{"compound": "ordered Mg0.5Zn0.5O", "space_group": "#123", "method": "PET-OMAD-S (machine-learned potential)", "Voigt–Reuss–Hill shear modulus [GPa]": 100.2, "Hill-averaged Young's modulus [GPa]": 252.5, "maximum phonon frequency at Γ (simulation cell) [1/cm]": 504.5, "enthalpy of mixing ΔH_mix from the Fm-3m end members MgO and ZnO [meV/atom]": -10.39, "polycrystalline Poisson's ratio ν (Hill average)": 0.261, "longitudinal wave velocity of the polycrystalline aggregate [km/s]": 7.647}
{"compound": "4H-SiC crystal grown at 2200 °C (anion share 1) with Al incorporated at 10^20.15 cm⁻³", "method": "VASP (PBEsol)", "log₁₀(p/cm⁻³)": 19.66, "decimal logarithm of the compensation charge density in cm⁻³": 16.11, "thermodynamic supersaturation [eV]": -0.562}
{"compound": "Ga(OH)F2", "space_group": "#15", "method": "r2SCAN+rVV10", "mass density [g/cm3]": 4.62, "E_compound − E_competing phases [meV/atom]": -23, "cohesive energy [eV atom⁻¹]": 4.28}
{"compound": "Lu2RuHg", "space_group": "#123", "method": "r2SCAN", "average volume per atom [A^3/atom]": 21}
{"compound": "CsLiHgCl4", "space_group": "#3", "method": "HSEsol", "computed VBM–CBM gap [eV]": 4.4}
{"compound": "Y2Co7", "space_group": "#166", "method": "r2SCAN", "mass density [g/cm3]": 7.57, "E_compound − E_competing phases [meV/atom]": 35, "cohesive energy [eV atom⁻¹]": 4.68}
{"compound": "MnAlSi", "space_group": "#43", "method": "r2SCAN", "net magnetic moment μ [μB/atom]": 0.0}
{"compound": "B2 TiRu", "space_group": "#221", "method": "PBE", "density of states within about 0.2 eV of the Fermi energy [states/eV per atom]": 0.269, "mean magnitude of the group velocity on the Fermi surface [10⁵ m/s]": 6.634, "polarization-averaged intraband plasma energy [eV]": 4.947, "direction-averaged ρλ [10⁻¹⁶ Ω m²]": 14.63}
{"compound": "Cs2TlIrBr6", "space_group": "#225", "method": "r2SCAN", "average volume per atom [A^3/atom]": 35}
{"compound": "K2CuVSe4", "space_group": "Fddd", "method": "r2SCAN", "mass density [g/cm3]": 3.78, "E_compound − E_competing phases [meV/atom]": 16, "cohesive energy [eV atom⁻¹]": 3.59}
{"compound": "Nb4Al2CN", "space_group": "#164", "method": "r2SCAN", "lowest optical phonon frequency at Γ (imaginary shown as negative) [1/cm]": 85.72}
{"compound": "TiZr2N3", "space_group": "P-3m1", "system": "on the lattice of HfZr2N3", "method": "PBEsol", "average nearest-neighbour interatomic distance [Å]": 2.253, "average of the 6 shortest interatomic distances from the Ti site [Å]": 2.209}
{"compound": "K2CuF5", "space_group": "Pnma", "method": "r2SCAN", "highest magnetic moment on any atom [μB]": 1.18, "saturation magnetic polarisation J_s [T]": 0.00, "energetic preference for ferromagnetism over the lowest-lying alternative ordering [meV per magnetic atom]": -73}
{"compound": "MoGeSi", "space_group": "#43", "method": "r2SCAN", "average volume per atom [A^3/atom]": 14}
{"compound": "Na4MgCr3O12", "space_group": "Ia-3", "method": "r2SCAN", "average volume per atom [A^3/atom]": 12}
{"compound": "ordered Sc0.5Al0.5N", "space_group": "#156", "method": "LDA", "lowest optical phonon frequency at Γ (imaginary shown as negative) [1/cm]": 217.9}